DFT results

optB86b-vdW run on Sn₃Pb₃Se₂Te₄ (No. 8), neutral Pb vacancy (site 1 of 3), pure-element reservoirs, 36-atom supercell (remark: doubtful: it includes the strain energy of another functional's geometry) finished: formation enthalpy = 1.42 eV
r2SCAN+D4 run on In6NPAs4 (C2), neutral As vacancy (site 2 of 4), 36-atom cell, from the pure elements finished: formation enthalpy = 2.61 eV
SevenNet-0 (machine-learned potential) run on TaW3S7Se (Cm), neutral S interstitial, 24-atom cell, from the pure elements (remark: doubtful: it includes the strain energy of another functional's geometry) finished: formation enthalpy = 3.04 eV
DFT (PBEsol) run on Pb₄CaS₅ (No. 71), neutral Pb vacancy (site 1 of 2), pure-element reservoirs, 30-atom supercell finished: formation enthalpy = 2.39 eV
hybrid DFT (HSE06) run on PdGaF6 (P-1), neutral Ga vacancy, 32-atom cell, from the pure elements (remark: doubtful: it includes the strain energy of another functional's geometry) finished: formation enthalpy = 7.65 eV
DFT (r2SCAN) run on CuRhHf₄ (No. 123), neutral Hf vacancy (next to 4 Cu and 9 Hf), pure-element reservoirs, 24-atom supercell finished: formation enthalpy = 3.52 eV
r2SCAN+D3(BJ) run on Ti₃S₅Te (No. 156), neutral S vacancy (site 5 of 5), pure-element reservoirs, 36-atom supercell finished: formation enthalpy = 3.21 eV
r2SCAN+U run on V₃Ca₂O₈ (No. 12), neutral vanadium vacancy, 4h site at (0, 0.27, 0.5), V-rich conditions finished: formation enthalpy = 4.33 eV
hybrid DFT (HSE06) run on HfAuAg (P4/nmm), neutral Ag-on-Au antisite, 24-atom cell, from the pure elements (remark: doubtful: it includes the strain energy of another functional's geometry) finished: formation enthalpy = 0.80 eV
r2SCAN+rVV10 run on NaSbTe₂ (No. 166), neutral Sb vacancy, Sb-rich conditions finished: formation enthalpy = 2.24 eV
MACE-MPA-0 (machine-learned potential) run on CsKNa2Te2 (P4mm), neutral Na vacancy, 24-atom cell, from the pure elements finished: formation enthalpy = 1.60 eV
DFT (r2SCAN) run on Sc₂Ba₃O₆ (No. 139), neutral Sc vacancy, Sc-rich conditions finished: formation enthalpy = 12.16 eV
hybrid DFT (HSE06) run on WUB₄ (No. 65), neutral U vacancy, pure-element reservoirs, 24-atom supercell (remark: doubtful: it includes the strain energy of another functional's geometry) finished: formation enthalpy = 5.19 eV
MACE-MPA-0 (machine-learned potential) run on Rb2LaBiSe4 (P2/m), neutral Rb vacancy (site 2 of 2), 32-atom cell, from the pure elements finished: formation enthalpy = 2.52 eV
DFT (PBEsol) run on ZrCo₆Si₄ (No. 187), neutral Si-on-Co antisite (12-fold site), pure-element reservoirs, 33-atom supercell finished: formation enthalpy = 0.95 eV
SevenNet-l3i5 (machine-learned potential) run on AlCuNb (No. 107), neutral Cu-on-Nb antisite, pure-element reservoirs, 27-atom supercell finished: formation enthalpy = 0.04 eV
r2SCAN+D3(BJ)-ATM run on AlGa₂InAs₄ (No. 121), neutral Li interstitial defect, pure-element reservoirs, 32-atom supercell finished: formation enthalpy = 0.28 eV
DFT (r2SCAN) run on FeRu₂HfC (No. 123), neutral N interstitial defect, pure-element reservoirs, 30-atom supercell finished: formation enthalpy = 0.70 eV
DFT (r2SCAN) run on Mn₂MgTe₄ (No. 141), neutral Mg vacancy, pure-element reservoirs, 28-atom supercell finished: formation enthalpy = 2.15 eV
hybrid DFT (HSE06) run on ZnCdLa₂As₂O₂ (No. 115), neutral As vacancy, pure-element reservoirs, 32-atom supercell (remark: doubtful: it includes the strain energy of another functional's geometry) finished: formation enthalpy = 1.81 eV
r2SCAN+U run on MnNaCsAs₂O₆ (No. 14), neutral O vacancy, O-rich conditions finished: formation enthalpy = 2.43 eV
DFT (r2SCAN) run on Ni2Th7O12 (I4/mmm), neutral O vacancy, O-rich finished: formation enthalpy = 6.76 eV
DFT (PBEsol) run on ZnPd₄YMg₂ (No. 166), neutral Y-on-Mg antisite, pure-element reservoirs, 32-atom supercell finished: formation enthalpy = -0.23 eV
DFT (PBEsol) run on Bi₂Pd₄Sr (No. 140), neutral H interstitial defect, pure-element reservoirs, 28-atom supercell finished: formation enthalpy = 0.32 eV